Calculated properties

hexagonal SnGaMg14 (space group P-6m2), neutral vacant Mg site (VMg) (next to 12 Mg), 32-atom cell, from the pure elements; r²SCAN+rVV10 (remark: doubtful: it includes the strain energy of another functional's geometry); E_form 1.01 eV
MgCu2-type Al2Eu, (110) facet, terminated by a half layer of Al, with EuAl beneath; DFT (r2SCAN); work function Φ 3.74 eV
trigonal GaPbCsCl6 (space group P312); DD-r²SCANH; computed lowest direct bandgap 6.646 eV
Na2Tl2MnO6 (space group C2/m); hybrid DFT (HSE06); computed minimum direct band gap 2.56 eV; bandgap calculated with spin–orbit coupling (SOC) 2.45 eV